{"compound": "BiSF", "space_group": "P3m1", "method": "rVV10", "conventional cell volume (Z = 1) [Å³]": 63.02}
{"compound": "Pb6IrO", "space_group": "P-31m", "method": "r2SCAN meta-GGA", "cell volume V [Å³]": 214.0, "number of formula units Z": 1}
{"compound": "SnTaS2", "space_group": "P63/mmc", "method": "r2SCAN meta-GGA", "cell volume V (Z = 4) [Å³]": 336.6}
{"compound": "Mg2Zn2Cd2SSe5", "space_group": "P3m1", "method": "PET-OMAD-S (machine-learned potential)", "unit cell volume [Å³]": 299.1, "number of atoms in the cell": 12}
{"compound": "PbSnO3", "space_group": "P4mm", "method": "optB86b-vdW", "volume of the conventional unit cell [Å³]": 69.70, "number of atoms in the cell": 5, "volume per atom [Å³]": 13.94}
{"compound": "Y2ScInN4", "space_group": "R3m", "method": "PET-MAD-S 1.6+D3(BJ) (machine-learned potential)", "unit cell volume (hexagonal axes, 24 atoms) [Å³]": 315.4}
{"compound": "CoPtPdNi", "space_group": "Pm", "method": "EAM (force field)", "volume of the unit cell (8 atoms) [Å³]": 102.9}
{"compound": "layered Cs3Sb2I9", "method": "vdW-DF2", "unit cell volume (14 atoms) [Å³]": 708.7}
{"compound": "Mg3GeSe4", "space_group": "P4/nmm", "method": "r2SCAN+rVV10", "cell volume (16 atoms) [Å³]": 332.2}
{"compound": "KGaSnSe4", "space_group": "I222", "method": "revPBE+D3", "unit cell volume [Å³]": 413.0, "number of formula units Z": 2, "volume per atom [Å³]": 29.50}
{"compound": "Ni2AuIn", "space_group": "F-43m", "method": "DFT-LDA", "unit cell volume (Z = 4) [Å³]": 225.0, "volume per atom [Å³]": 14.06}
{"compound": "Sr5Hg3", "space_group": "I4/mcm", "method": "r2SCAN meta-GGA", "cell volume V [Å³]": 1193, "number of atoms in the cell": 32}
{"compound": "Sr4CdHgAs4", "space_group": "Cm", "method": "vdW-DF2", "conventional cell volume [Å³]": 635.0, "number of formula units Z": 2}
{"compound": "W3MoSe8", "space_group": "P-6m2", "method": "GFN1-xTB (tight binding)", "unit cell volume [Å³]": 228.4, "number of formula units Z": 1, "volume per atom [Å³]": 19.04}
{"compound": "Ga2AlPSb2", "space_group": "P3m1", "method": "GGA-PBEsol", "conventional cell volume (Z = 1) [Å³]": 155.2}
{"compound": "TaN", "space_group": "P-62m", "method": "revTPSS", "unit cell volume (Z = 3) [Å³]": 68.28}
{"compound": "Cd2STe", "space_group": "Pmc2_1", "method": "vdW-DF3-opt2", "cell volume V [Å³]": 240.6, "number of formula units Z": 2}
{"compound": "MgCdSn2As4", "space_group": "I-4", "method": "PET-OMat-S+D3(BJ) (machine-learned potential)", "conventional cell volume [Å³]": 446.0, "number of formula units Z": 2}
{"compound": "Mg3Pd3As4", "space_group": "P-43m", "method": "GGA-PBEsol", "unit cell volume [Å³]": 208.5, "number of formula units Z": 1}
{"compound": "AlZrNi2In", "space_group": "Cmmm", "method": "MACE-MPA-0 (machine-learned potential)", "unit cell volume [Å³]": 324.6, "number of atoms in the cell": 20}
{"compound": "Pb2OICl", "space_group": "Cmme", "method": "r2SCAN+rVV10", "conventional cell volume [Å³]": 538.2, "number of atoms in the cell": 20}
{"compound": "TaNi2Te3", "space_group": "P2_1/m", "method": "r2SCAN+rVV10", "cell volume (Z = 2) [Å³]": 273.4, "volume per atom [Å³]": 22.78}
{"compound": "ZrZnCu4", "space_group": "F-43m", "method": "GGA-PBEsol", "volume of the conventional unit cell [Å³]": 320.4, "number of formula units Z": 4}
{"compound": "WNi5Ir4", "space_group": "P-1", "method": "r2SCAN meta-GGA", "unit cell volume [Å³]": 126.3, "number of atoms in the cell": 10, "volume per atom [Å³]": 12.63}
{"compound": "2H-Ge", "method": "GGA-PBEsol", "cell volume (4 atoms) [Å³]": 91.83}
{"compound": "TiSiC2", "space_group": "R3m", "method": "BLYP", "unit-cell volume (hexagonal axes) [Å³]": 146.4, "number of formula units Z": 3}
{"compound": "BaSrAsI", "space_group": "R3m", "method": "GGA-PBEsol", "unit cell volume (hexagonal axes, 12 atoms) [Å³]": 450.5}
{"compound": "SiGeO4", "space_group": "I-4", "method": "PET-OMAD-S+D3(BJ) (machine-learned potential)", "cell volume V [Å³]": 177.6, "number of formula units Z": 2}
{"compound": "Sr3MnRuO7", "space_group": "I4mm", "method": "r2SCAN meta-GGA", "unit cell volume [Å³]": 303.6, "number of formula units Z": 2}
{"compound": "Li4SbS2Br3", "space_group": "C2/m", "method": "r2SCAN+D4", "conventional cell volume [Å³]": 833.2, "number of atoms in the cell": 40}
{"compound": "Sr5YTe6", "space_group": "C2/m", "method": "r2SCAN+rVV10", "volume of the conventional unit cell (Z = 2) [Å³]": 844.1, "volume per atom [Å³]": 35.17}
{"compound": "WCo4Al3", "space_group": "I4/mmm", "method": "GGA-PBEsol", "unit cell volume (16 atoms) [Å³]": 190.4}